Computed values

Formula, Theory, Remark, Result, experiment
AlAs(110) [F-43m] covered by AuBr(001) [P4_2/ncm], r2SCAN+rVV10 with HSE06 band edges, -, valence band offset ΔEv (positive if lower in the substrate) -0.0803 eV; conduction band offset ΔEc (positive if lower in the substrate) 0.443 eV, -
F-43m CdS(110) on P21/c As2S3(010), r2SCAN+rVV10 with HSE06 band edges, -, valence band offset ΔEv (positive if lower in the substrate) 0.161 eV; conduction band offset ΔEc (positive if lower in the substrate) -0.434 eV, -
R-3 La4Ti3O12(0001) on Pnma NdGaO3(110), r2SCAN+rVV10 with HSE06 band edges, 4f levels left out, valence band offset ΔEv (positive if lower in the substrate) 0.340 eV; conduction band offset ΔEc (positive if lower in the substrate) -0.840 eV, -
"ZnSiAs2(110) [I-42d] covered by AgAlS2(110) [I-42d], lattice match 2", r2SCAN+rVV10, this method missed its lab check, valence band offset ΔEv (positive if lower in the substrate) -1.05 eV; conduction band offset ΔEc (positive if lower in the substrate) 0.14 eV, -
SiO2(10-10) [P3_221] covered by MgCN2(01-12) [R-3m], r2SCAN+rVV10 with HSE06 band edges, -, valence band offset ΔEv (positive if lower in the substrate) 1.85 eV; conduction band offset ΔEc (positive if lower in the substrate) -0.990 eV, -
Rh2O3(100) [Pbcn] covered by BiO2(100) [C2/c], r2SCAN+rVV10 with HSE06 band edges, -, valence band offset ΔEv (positive if lower in the substrate) -1.09 eV; conduction band offset ΔEc (positive if lower in the substrate) -1.35 eV, -
"ZnSnP2(100) [I-42d] covered by Ge(100) [Fd-3m], lattice match 2", r2SCAN+rVV10 with dielectric-dependent hybrid r2SCAN band edges, this method missed its lab check, valence band offset ΔEv (positive if lower in the substrate) 0.81 eV; conduction band offset ΔEc (positive if lower in the substrate) -0.36 eV, -
TaRuSb(100) [F-43m] covered by KMnF3(100) [Pm-3m], r2SCAN+rVV10 with HSE06 band edges, -, valence band offset ΔEv (positive if lower in the substrate) -2.00 eV; conduction band offset ΔEc (positive if lower in the substrate) 1.83 eV, -
C2/m Ga2O3(100) on P42/mnm GeO2(110), r2SCAN+rVV10 with HSE06 band edges, -, valence band offset ΔEv (positive if lower in the substrate) 2.18 eV; conduction band offset ΔEc (positive if lower in the substrate) 2.60 eV, -
Ga2O3(0001) [R-3c] covered by BaMg2Sb2(0001) [P-3m1], r2SCAN+rVV10 with HSE06 band edges, -, valence band offset ΔEv (positive if lower in the substrate) 3.71 eV; conduction band offset ΔEc (positive if lower in the substrate) 0.246 eV, -
F-43m BN(110) on Fm-3m PbSe(110), r2SCAN+rVV10 with HSE06 band edges, -, valence band offset ΔEv (positive if lower in the substrate) -2.40 eV, -
"ZnSe(100) [F-43m] covered by GaAs(100) [F-43m], lattice match 2", r2SCAN+rVV10 with HSE06 band edges, -, valence band offset ΔEv (positive if lower in the substrate) 0.61 eV, the interface of GaAs with ZnSe: valence band offset 0.96 eV (GaAs's edge is the higher)
I-42d ZnSnSb2(110) on P21/c As2Se3(010), r2SCAN+rVV10 with HSE06 band edges, -, valence band offset ΔEv (positive if lower in the substrate) 1.13 eV; conduction band offset ΔEc (positive if lower in the substrate) -0.47 eV, -
"La2O2Se(0001) [P-3m1] covered by AgInSe2(101) [I-42d], lattice match 2", r2SCAN+rVV10 with HSE06 band edges, -, valence band offset ΔEv (positive if lower in the substrate) 0.226 eV; conduction band offset ΔEc (positive if lower in the substrate) -2.15 eV, -
Mg2Ge(110) [Fm-3m] covered by GaSb(110) [F-43m], r2SCAN+rVV10 with HSE06 band edges, -, valence band offset ΔEv (positive if lower in the substrate) 0.0397 eV; conduction band offset ΔEc (positive if lower in the substrate) 0.233 eV, -
CaO(100) [Fm-3m] covered by LaN(100) [Fm-3m], r2SCAN+rVV10 with HSE06 band edges, -, valence band offset ΔEv (positive if lower in the substrate) 2.30 eV; conduction band offset ΔEc (positive if lower in the substrate) -2.37 eV, -